Calculated properties

formula  space group  theory  calculated energy gap [eV]
Mg2Cu6P5  I4/mmm  DFT-r2SCAN  0.00
trigonal AlInSi2S6  P312  mBJ  2.77